{"compound": "SrCa3Sb3", "space_group": "P213", "method": "r²SCAN+rVV10", "C11 [GPa]": 78.8, "C12 [GPa]": 21.8, "C44 [GPa]": 15.2}
{"compound": "SrCuAgGeS3Se", "space_group": "P1", "system": "at 4 GPa", "method": "r²SCAN", "lowest ω_opt(Γ) (< 0 if imaginary) [cm-1]": 32.58}
{"compound": "Ir4Ge5", "space_group": "P-4c2", "system": "(001) surface, ending in IrGe2 over Ir and, on the other side, ending in Ir over 2 Ge", "method": "r²SCAN", "average surface energy of the two slab faces [J m-2]": 1.97, "mean direction-averaged surface stress (tensile positive) [N/m]": -0.4}
{"compound": "ordered KI0.2Br0.8", "space_group": "I4/mmm", "method": "r²SCAN+rVV10", "calculated direct band gap with SOC [eV]": 4.28}
{"compound": "RuOBr2", "space_group": "Immm", "method": "r²SCAN+rVV10", "bulk modulus K [GPa]": 51}
{"compound": "MnPdPtNi", "space_group": "Pmmm", "method": "TPSS", "density of states within about 0.2 eV of the Fermi energy [states/eV per atom]": 0.783, "mean Fermi velocity ⟨v_F⟩ [10⁵ m/s]": 3.564, "spin polarisation in the vicinity of the Fermi level [%]": -8.82, "highest spin magnetic moment among all atomic sites [μ_B]": 3.677}
{"compound": "SrIrIn2", "space_group": "Cmcm", "system": "(001) slab, In-terminated, with SrIr beneath", "method": "r²SCAN", "surface energy γ [J m-2]": 0.9}
{"compound": "RbBiHgCl6", "space_group": "P-31c", "method": "r²SCAN+rVV10", "EFG tensor eigenvalue V_zz for Rb [×10²¹ V/m²]": -0.40, "(V_xx − V_yy)/V_zz at the Rb site": 0.00, "magnitude of the Rb quadrupole coupling constant [MHz]": 1.30, "highest pure quadrupole resonance frequency of rubidium [MHz]": 0.652, "EFG tensor eigenvalue V_zz for Bi [×10²¹ V/m²]": 0.70, "(V_xx − V_yy)/V_zz at the Bi site": 0.00}